DFT results

Crystal; Symmetry; Functional; Result
C₂₀H₂₀Cl₁₄Hg₃N₄; P1̄; r²SCAN+rVV10; "number of electrons in occupied 2p states per N atom 3.5; barycentre of the filled part of the N 2p band referenced to the valence band edge Ev -6.99 eV; number of electrons in occupied 1s states per H atom 0.6; barycentre of the filled part of the H 1s band referenced to the valence band edge Ev -6.39 eV; number of electrons in occupied 5d states per Hg atom 9.9; barycentre of the filled part of the Hg 5d band referenced to the valence band edge Ev -5.07 eV"
C₁₄H₈N₂; C2/c; r²SCAN+rVV10; "number of electrons in occupied 2p states per C atom 2.8; barycentre of the filled part of the C 2p band referenced to the valence band edge Ev -4.71 eV; number of electrons in occupied 1s states per H atom 0.7; barycentre of the filled part of the H 1s band referenced to the valence band edge Ev -5.65 eV; number of electrons in occupied 2p states per N atom 3.5; barycentre of the filled part of the N 2p band referenced to the valence band edge Ev -3.18 eV"
Ir₃Au₂In₈; Cmmm; DFT (r2SCAN); "number of electrons in occupied 5d states per Ir atom 8.2; Ir 5d-band center vs. EF (occupied states) -2.52 eV; number of electrons in occupied 5d states per Au atom 9.5; Au 5d-band center vs. EF (occupied states) -5.44 eV; number of electrons in occupied 5s states per In atom 1.1; In 5s-band center vs. EF (occupied states) -6.24 eV"
EuRuB; P4/nmm; r²SCAN+rVV10; "number of electrons in occupied 5d states per Eu atom 1.4; Eu 5d-band center vs. EF (occupied states) -1.99 eV; number of electrons in occupied 4f states per Eu atom 6.8; Eu 4f-band center vs. EF (occupied states) -0.40 eV; number of electrons in occupied 4d states per Ru atom 7.2; Ru 4d-band center vs. EF (occupied states) -2.84 eV"
BaLaCu₂Sb₂; P3̄m1; r²SCAN+rVV10; "number of electrons in occupied 5p states per Ba atom 6.0; Ba 5p-band center vs. EF (occupied states) -14.23 eV; number of electrons in occupied 5d states per La atom 2.3; La 5d-band center vs. EF (occupied states) -2.42 eV; number of electrons in occupied 4f states per La atom 0.2; La 4f-band center vs. EF (occupied states) -2.11 eV"
GeSiF6; Fmmm; r²SCAN+rVV10; "number of electrons in occupied 4s states per Ge atom 1.9; barycentre of the filled part of the Ge 4s band referenced to the valence band edge Ev -3.74 eV; number of electrons in occupied 4p states per Ge atom 0.7; barycentre of the filled part of the Ge 4p band referenced to the valence band edge Ev -4.64 eV; number of electrons in occupied 3p states per Si atom 0.6; barycentre of the filled part of the Si 3p band referenced to the valence band edge Ev -5.62 eV"
ordered Sc₅Ge₁.₅Si₁.₅; P6̄2m; DFT (r2SCAN); "number of electrons in occupied 3d states per Sc atom 1.8; Sc 3d-band center vs. EF (occupied states) -1.67 eV; number of electrons in occupied 4s states per Ge atom 1.4; Ge 4s-band center vs. EF (occupied states) -8.68 eV; number of electrons in occupied 4p states per Ge atom 3.4; Ge 4p-band center vs. EF (occupied states) -2.46 eV"
Ca₂PdPt₄Sb₃; P4̄m2; DFT (r2SCAN); "number of electrons in occupied 5p states per Sb atom 3.6; Sb 5p-band center vs. EF (occupied states) -4.18 eV"
Y₃WAl₃Ge₂; P6̄2m; DFT (r2SCAN); "number of electrons in occupied 4d states per Y atom 2.1; Y 4d-band center vs. EF (occupied states) -2.44 eV; number of electrons in occupied 5d states per W atom 5.2; W 5d-band center vs. EF (occupied states) -1.78 eV; number of electrons in occupied 3p states per Al atom 2.1; Al 3p-band center vs. EF (occupied states) -3.23 eV"
Pd₆In₂As; P6̄2m; DFT (r2SCAN); "number of electrons in occupied 4s states per As atom 1.6; As 4s-band center vs. EF (occupied states) -12.05 eV; number of electrons in occupied 4p states per As atom 3.4; As 4p-band center vs. EF (occupied states) -4.94 eV"
In₇SnBi₅; Cm; r²SCAN+rVV10; "number of electrons in occupied 5s states per In atom 1.3; In 5s-band center vs. EF (occupied states) -5.00 eV; number of electrons in occupied 5p states per In atom 1.8; number of electrons in occupied 5s states per Sn atom 1.7; Sn 5s-band center vs. EF (occupied states) -6.60 eV; number of electrons in occupied 5p states per Sn atom 2.4"
Sr2Cu3Ge5; Ibam; DFT (r2SCAN); "number of electrons in occupied 3d states per Cu atom 9.7; Cu 3d-band center vs. EF (occupied states) -3.43 eV; number of electrons in occupied 4s states per Ge atom 1.6; Ge 4s-band center vs. EF (occupied states) -8.54 eV; number of electrons in occupied 4p states per Ge atom 3.2; Ge 4p-band center vs. EF (occupied states) -3.20 eV"
CuFeAlS4; P4122; DFT (r2SCAN); "number of electrons in occupied 3d states per Cu atom 9.6; Cu 3d-band center vs. EF (occupied states) -2.40 eV; number of electrons in occupied 3d states per Fe atom 6.4; Fe 3d-band center vs. EF (occupied states) -3.27 eV; number of electrons in occupied 3p states per Al atom 1.7; number of electrons in occupied 3p states per S atom 4.7"
In₂Sn₅Bi₂; C2/m; r²SCAN+rVV10; "number of electrons in occupied 5s states per In atom 1.4; In 5s-band center vs. EF (occupied states) -4.64 eV; number of electrons in occupied 5p states per In atom 1.7; In 5p-band center vs. EF (occupied states) -4.19 eV; number of electrons in occupied 5s states per Sn atom 1.7; Sn 5s-band center vs. EF (occupied states) -6.54 eV"
Ti4InAsN2; P-6m2; DFT (r2SCAN); "number of electrons in occupied 3d states per Ti atom 2.7; Ti 3d-band center vs. EF (occupied states) -2.74 eV; number of electrons in occupied 5s states per In atom 1.2; In 5s-band center vs. EF (occupied states) -5.95 eV; number of electrons in occupied 5p states per In atom 2.3; In 5p-band center vs. EF (occupied states) -3.20 eV"
MgAu₃Zn₄; Immm; DFT (r2SCAN); "number of electrons in occupied 5d states per Au atom 9.8; Au 5d-band center vs. EF (occupied states) -5.34 eV; number of electrons in occupied 3d states per Zn atom 10; Zn 3d-band center vs. EF (occupied states) -7.97 eV"